Simulation summary

CaGa4O7 (space group C2/c) by GFN1-xTB (tight binding) → unit cell volume 636.5 Å³, number of formula units Z 4, volume per atom 13.26 Å³
Ba3BeN2O (space group P4/mmm) by hybrid DFT (HSE06) → cell volume V 143.7 Å³, number of formula units Z 1
Si₂GeO₆ (space group No. 21) by PET-OMAD-S (machine-learned potential) → conventional cell volume 264.0 Å³, number of atoms in the cell 18
NaCl-type caesium chloride by RPBE → cell volume 390.1 Å³, number of atoms in the cell 8
CoCuO₂ delafossite by DFT (r2SCAN) → conventional cell volume (hexagonal axes, 12 atoms) 117.2 Å³
Sc2Mn5 (space group P1) by DFT (r2SCAN) → unit cell volume 355.3 Å³, number of formula units Z 3
GaIr₄Fe₃ (space group No. 164) by DFT (r2SCAN) → unit-cell volume 324.0 Å³, number of atoms in the cell 24, volume per atom 13.50 Å³
Bi₃Sn₂Au₆Sb (space group No. 38) by hybrid DFT (HSE06) → conventional cell volume 587.5 Å³, number of atoms in the cell 24